DFT results

Crystal  Method  Work of separation [J/m²]  Shortest distance across [Å]  Interface dipole [eV]
orthorhombic Ba₃P₄(010)/rhombohedral KErS₂(0001), coincidence cell 2  r2SCAN+rVV10  0.636  3.01  2.37